Simulation summary

At the r2SCAN level, rhombohedral Y2Ru3Pd (R-3m) shows an energy above the ground-state hull of 41 meV per atom, an atomization energy per atom of 5.63 eV atom⁻¹, a DOS at EF of 0.48 per eV per atom, a γ_bare of 6.72 mJ/(mol K²) and a ρ of 9.10 g/cm3. At the r2SCAN level, tetragonal EuYTl2 (P4/mmm) shows an energy above the ground-state hull of 5 meV per atom, an atomization energy per atom of 3.12 eV atom⁻¹, a DOS at EF of 0.62 per eV per atom, a γ_bare of 5.80 mJ/(mol K²), a ρ of 9.31 g/cm3 and a formation energy with SOC of -0.562 eV atom⁻¹. At the r2SCAN level, TaCo4Al5 (P4/mmm) shows an energy above the ground-state hull of 21 meV per atom, an atomization energy per atom of 4.97 eV atom⁻¹, a DOS at EF of 0.31 per eV per atom, a γ_bare of 7.3 mJ/(mol K²), a ρ of 7.40 g/cm3 and a formation energy with SOC of -0.485 eV atom⁻¹. At the r2SCAN level, Sc3Rh4As4 (Immm) shows an energy above the ground-state hull of 47 meV per atom, an atomization energy per atom of 5.18 eV atom⁻¹, a DOS at EF of 0.39 per eV per atom, a γ_bare of 10.1 mJ/(mol K²) and a ρ of 7.77 g/cm3. According to r2SCAN, Sc2NiCu (P4/mmm) has an energy above the ground-state hull of 3 meV per atom, an atomization energy per atom of 4.52 eV atom⁻¹, a DOS at EF of 0.73 per eV per atom, a γ_bare of 6.84 mJ/(mol K²) and a ρ of 5.42 g/cm3. According to r2SCAN, LaZr4S8 (R-3m) has an energy above the ground-state hull of 21 meV per atom, an atomization energy per atom of 5.84 eV atom⁻¹, a DOS at EF of 0.30 per eV per atom, a γ_bare of 9.4 mJ/(mol K²) and a ρ of 4.00 g/cm3. At the r2SCAN level, orthorhombic NiPtP (Pmn2_1) shows an energy above the ground-state hull of 69 meV per atom, an atomization energy per atom of 5.02 eV atom⁻¹, a DOS at EF of 0.37 per eV per atom, a γ_bare of 2.64 mJ/(mol K²), a ρ of 11.67 g/cm3 and a formation energy with SOC of -0.429 eV atom⁻¹. At the r2SCAN level, monoclinic Zr6Fe2N (P2_1/c) shows an energy above the ground-state hull of 100 meV per atom, an atomization energy per atom of 5.79 eV atom⁻¹, a DOS at EF of 0.69 per eV per atom, a γ_bare of 14.58 mJ/(mol K²) and a ρ of 6.79 g/cm3. According to r2SCAN, La2MgAg3Zn4 (P-4m2) has an energy above the ground-state hull of 73 meV per atom, an atomization energy per atom of 2.66 eV atom⁻¹, a DOS at EF of 0.65 per eV per atom, a γ_bare of 15.2 mJ/(mol K²) and a ρ of 6.91 g/cm3. According to r²SCAN+rVV10, Y8CN3 (R-3m) has an energy above the ground-state hull of 52 meV per atom, an atomization energy per atom of 5.81 eV atom⁻¹, a DOS at EF of 0.51 per eV per atom, a γ_bare of 14.5 mJ/(mol K²) and a ρ of 4.95 g/cm3. At the r²SCAN+rVV10 level, TlAg2TeBr8 (P2/m) shows an energy above the ground-state hull of 63 meV per atom, an atomization energy per atom of 2.36 eV atom⁻¹, a DOS at EF of 0.16 per eV per atom, a γ_bare of 4.4 mJ/(mol K²), a ρ of 5.33 g/cm3 and a formation energy with SOC of -0.421 eV atom⁻¹. At the r2SCAN level, hexagonal MgNi6Si6 (P6/mmm) shows an energy above the ground-state hull of 65 meV per atom, an atomization energy per atom of 4.83 eV atom⁻¹, a DOS at EF of 0.36 per eV per atom, a γ_bare of 10.9 mJ/(mol K²) and a ρ of 5.84 g/cm3. According to r2SCAN, orthorhombic Mg8Zn2In (Immm) has an energy above the ground-state hull of 32 meV per atom, an atomization energy per atom of 1.78 eV atom⁻¹, a DOS at EF of 0.31 per eV per atom, a γ_bare of 8.0 mJ/(mol K²) and a ρ of 3.19 g/cm3. According to r2SCAN, hexagonal Zr4InSnC2 (P-6m2) has an energy above the ground-state hull of 0.0 meV per atom, an atomization energy per atom of 6.32 eV atom⁻¹, a DOS at EF of 0.33 per eV per atom, a γ_bare of 6.16 mJ/(mol K²), a ρ of 7.08 g/cm3 and a formation energy with SOC of -0.861 eV atom⁻¹. According to r2SCAN, tetragonal ZrCo4P2 (P4_2/mnm) has an energy above the ground-state hull of 73 meV per atom, an atomization energy per atom of 5.17 eV atom⁻¹, a DOS at EF of 0.53 per eV per atom, a γ_bare of 8.82 mJ/(mol K²) and a ρ of 7.70 g/cm3. At the r2SCAN level, Ni4CoPdSe8 (F-43m) shows an energy above the ground-state hull of 24 meV per atom, an atomization energy per atom of 3.75 eV atom⁻¹, a DOS at EF of 0.37 per eV per atom, a γ_bare of 12.0 mJ/(mol K²) and a ρ of 6.64 g/cm3.